{"compound": "K2CaBeF6", "space_group": "No. 225", "method": "r2SCAN0", "unit cell volume (Z = 4) [Å³]": 505.6, "volume per atom [Å³]": 12.64}
{"compound": "Ti3MoCu2", "space_group": "No. 123", "method": "EAM (force field)", "remark": "doubtful: it relaxed to a cell whose proportions differ from the given one's by over 8%", "unit cell volume (6 atoms) [Å³]": 92.49}
{"compound": "In5P3Te3", "space_group": "Pc", "method": "r2SCAN meta-GGA", "unit cell volume (22 atoms) [Å³]": 667.7, "volume per atom [Å³]": 30.35}
{"compound": "C16H4F6P2Se2", "space_group": "No. 2", "method": "r2SCAN+D3(BJ)", "unit cell volume (30 atoms) [Å³]": 380.2, "volume per atom [Å³]": 12.67}
{"compound": "chalcopyrite AgAlS2", "space_group": "I-42d", "method": "SevenNet-l3i5+D3(BJ) (machine-learned potential)", "unit cell volume [Å³]": 334.4, "number of atoms in the cell": 16, "volume per atom [Å³]": 20.90}
{"compound": "PtSTe", "space_group": "No. 216", "method": "r2SCAN meta-GGA", "unit cell volume [Å³]": 1209, "number of atoms in the cell": 48}
{"compound": "Sc3As2S", "space_group": "No. 12", "method": "DFT-LDA", "unit cell volume (12 atoms) [Å³]": 220.2}
{"compound": "NaPtCu", "space_group": "No. 74", "method": "r2SCAN meta-GGA", "unit cell volume (Z = 4) [Å³]": 194.9}
{"compound": "RuNiSi2", "space_group": "P4/mmm", "method": "PET-OMat-S (machine-learned potential)", "unit cell volume (4 atoms) [Å³]": 48.05}
{"compound": "B3NPAs", "space_group": "No. 156", "method": "DFT-LDA", "unit cell volume [Å³]": 61.25, "number of formula units Z": 1}
{"compound": "Sr4Hf3TiO11", "space_group": "No. 6", "method": "DFT (PBEsol)", "unit cell volume (Z = 1) [Å³]": 263.7, "volume per atom [Å³]": 13.88}
{"compound": "hexagonal close-packed Mo", "method": "MACE-MPA-0 (machine-learned potential)", "unit cell volume (2 atoms) [Å³]": 32.40}
{"compound": "L12 Pt3In", "method": "r2SCAN meta-GGA", "unit cell volume (4 atoms) [Å³]": 64.68, "volume per atom [Å³]": 16.17}
{"compound": "KSb", "space_group": "No. 152", "method": "HSEsol", "unit cell volume [Å³]": 235.9, "number of atoms in the cell": 6, "volume per atom [Å³]": 39.32}
{"compound": "Cd2SeTe", "space_group": "No. 160", "method": "SCAN", "unit cell volume (hexagonal axes) [Å³]": 377.3, "number of formula units Z": 3, "volume per atom [Å³]": 31.44}
{"compound": "HfNbN2", "space_group": "No. 187", "method": "DFT (PBEsol)", "unit cell volume (4 atoms) [Å³]": 43.60}
{"compound": "ScTe", "space_group": "No. 194", "method": "DFT (PBEsol)", "unit cell volume (Z = 4) [Å³]": 195.3}
{"compound": "Sr4Ca11ZnO16", "space_group": "No. 139", "method": "r2SCAN0", "unit cell volume (Z = 2) [Å³]": 915.2}
{"compound": "TiSnO4", "space_group": "No. 119", "method": "r2SCAN meta-GGA", "unit cell volume [Å³]": 152.2, "number of formula units Z": 2}
{"compound": "orthorhombic β-LiAlO2", "method": "r2SCAN meta-GGA", "unit cell volume (Z = 4) [Å³]": 160.6}
{"compound": "ThHf2Fe9", "space_group": "No. 166", "method": "r2SCAN meta-GGA", "unit cell volume (hexagonal axes) [Å³]": 531.4, "number of formula units Z": 3}
{"compound": "hexagonal MoP", "method": "DFT (PBEsol)", "unit cell volume (2 atoms) [Å³]": 28.26}
{"compound": "alpha-quartz SiO2", "space_group": "No. 154", "method": "DFT-LDA", "unit cell volume [Å³]": 102.7, "number of atoms in the cell": 9, "volume per atom [Å³]": 11.41}
{"compound": "tetragonal ZrOS", "space_group": "No. 129", "method": "r2SCAN meta-GGA", "unit cell volume [Å³]": 82.66, "number of atoms in the cell": 6}